- ThRhAs in P-43m: DFT (r2SCAN) reflectance at 589 nm 51.33 %, refractive index at 589 nm 3.267, extinction coefficient at 589 nm 2.940, refractive index at 193 nm 1.274, extinction coefficient at 193 nm 2.282
- MgAu2SiS2TeSe in Cc: DFT (r2SCAN) reflectance at 589 nm 21.13 %, refractive index at 589 nm 2.508, extinction coefficient at 589 nm 0.643, refractive index at 193 nm 1.897, extinction coefficient at 193 nm 1.889
- Al3Ga5C6 in Pm: DFT-PBEsol (remark: doubtful: it relaxed to a cell whose proportions differ from the given one's by over 8%) reflectance at 589 nm 32.34 %, refractive index at 589 nm 3.632, extinction coefficient at 589 nm 0.132, refractive index at 193 nm 2.504, extinction coefficient at 193 nm 2.406
- Pd3TeSSe4 in P3m1: MN15-L reflectance at 589 nm 68.49 %, refractive index at 589 nm 3.045, extinction coefficient at 589 nm 4.722, refractive index at 193 nm 1.452, extinction coefficient at 193 nm 0.897